Calculated properties

| Crystal | Space group | Theory | Result |
|---|---|---|---|
| AlLaO$_{8}$Ta$_{2}$ | P2 | SevenNet-l3i5+D3(BJ) (machine-learned potential) | cell volume 146.3 Å³; number of atoms in the cell 12 |
| monoclinic InO$_{4}$V | C2/m | HSE | cell volume 661.0 Å³; number of formula units Z 8 |
| Be$_{2}$SSe$_{3}$Zn$_{2}$ | C2 | r²SCAN | unit-cell volume 303.8 Å³; number of formula units Z 2; volume per atom 18.99 Å³ |
| Hg$_{2}$SeTe | R3m | PET-MAD-S 1.6+D3(BJ) (machine-learned potential) | unit cell volume (hexagonal axes) 384.6 Å³; number of formula units Z 3 |